Calculated properties

Sn2Pt2S6TeSe (space group Cm) by HSE06+D3(BJ) (remark: doubtful: it includes the strain energy of another functional's geometry) → excess enthalpy over a mechanical mixture of P3m1 SnPtS$_3$Se and P3m1 SnPtS$_3$Te -0.183 meV atom⁻¹